Computed values

DFT (r2SCAN) gives Y3O4Br (Cmcm) a cell volume (Z = 4) of 553.3 Å³ and a volume per atom of 17.29 Å³. hybrid DFT (HSE06) predicts that Li2TlNbO4 (I-42m) has a unit-cell volume of 229.2 Å³ and a number of formula units Z of 2. optB88-vdW+U gives Na2ZnSiTe4 (I-4) a volume of the conventional unit cell (Z = 2) of 524.0 Å³. DFT (PBE) predicts that PtNiGeSi (No. 26) has a unit cell volume (Z = 2) of 115.9 Å³. DFT (r2SCAN) predicts that MoCrPt6 (No. 123) has a cell volume (Z = 1) of 120.9 Å³ and a volume per atom of 15.11 Å³. PET-MAD-S 1.6 (machine-learned potential) predicts that YSc2AlN4 (No. 119) has a cell volume of 186.0 Å³ and a number of atoms in the cell of 16. WC gives Li2PbGeSe4 (No. 121) a cell volume of 379.6 Å³ and a number of formula units Z of 2. DFT (r2SCAN) gives CsGeO6Cl (No. 149) a unit cell volume (Z = 1) of 132.9 Å³. r2SCAN+rVV10 predicts that TeBr4 (C2/c) has a unit cell volume (20 atoms) of 668.0 Å³ and a volume per atom of 33.40 Å³. DFT (r2SCAN) predicts that LiMn2Pt2Ga (No. 47) has a volume of the unit cell (12 atoms) of 171.8 Å³. DFT (PBE) predicts that PbICl (Pnma) has a cell volume (Z = 4) of 433.7 Å³. DFT (PBEsol) gives hexagonal Lu2O3 a cell volume V (5 atoms) of 62.87 Å³. r2SCAN+D3(BJ) predicts that Ba3CaTe4 (No. 65) has a cell volume of 646.5 Å³, a number of atoms in the cell of 16 and a volume per atom of 40.41 Å³. OFR2 gives Sc2Zn2Sn (No. 12) a cell volume V of 187.1 Å³ and a number of atoms in the cell of 10. DFT (PBEsol) predicts that cubic BaTiO3 has a unit cell volume (5 atoms) of 62.67 Å³. DFT (r2SCAN) gives Cu16Fe7ScSn8Se32 (No. 121) a volume of the conventional unit cell (Z = 2) of 2972 Å³. DFT (PBEsol) gives Hf8Pt (No. 139) a volume of the conventional unit cell (Z = 2) of 363.9 Å³ and a volume per atom of 20.22 Å³. M06-SX gives CsRbNa2S2 (No. 99) a unit cell volume of 176.7 Å³, a number of formula units Z of 1 and a volume per atom of 29.45 Å³. r2SCAN+U predicts that Na2CuAlF7 (No. 74) has a cell volume V of 521.0 Å³, a number of formula units Z of 4 and a volume per atom of 11.84 Å³. hybrid DFT (HSE06) gives CsNa2TaSeS3 (Cm) a unit cell volume of 492.7 Å³ and a number of atoms in the cell of 16. DFT (PBE) gives K2PdO2 (No. 71) a unit cell volume (Z = 2) of 168.8 Å³. DFT (r2SCAN) gives CaIrZnGa (No. 12) a conventional cell volume (16 atoms) of 302.4 Å³ and a volume per atom of 18.90 Å³. hybrid DFT (HSE06) gives BeS (No. 194) a cell volume (4 atoms) of 48.80 Å³ and a volume per atom of 12.20 Å³. DFT (r2SCAN) predicts that ZnBe2S3 (No. 43) has a volume of the unit cell (96 atoms) of 1541 Å³. r2SCAN+rVV10 predicts that CsZnSiTe3 (No. 12) has a volume of the conventional unit cell (Z = 4) of 870.5 Å³ and a volume per atom of 36.27 Å³. PET-OMat-S (machine-learned potential) gives Pd2CuPb (No. 59) a volume of the unit cell (8 atoms) of 134.0 Å³ and a volume per atom of 16.75 Å³. DFT (r2SCAN) predicts that LaSc2Cu (P4/mmm) has a volume of the conventional unit cell of 94.96 Å³, a number of atoms in the cell of 4 and a volume per atom of 23.74 Å³. PET-OMAD-S (machine-learned potential) gives NiAl (No. 164) a unit cell volume of 50.20 Å³ and a number of formula units Z of 2. r2SCAN+rVV10 gives Sn2GeZnO4 (No. 6) a volume of the conventional unit cell of 135.4 Å³ and a number of formula units Z of 1. DFT (PBE) gives PbHg5S6 (No. 6) a volume of the unit cell of 337.7 Å³ and a number of formula units Z of 1. DFT (r2SCAN) predicts that LuPdAl (No. 189) has a cell volume of 170.1 Å³ and a number of formula units Z of 3. r2SCAN+rVV10 predicts that Pt2PbBi (No. 187) has a unit cell volume (Z = 1) of 89.44 Å³ and a volume per atom of 22.36 Å³.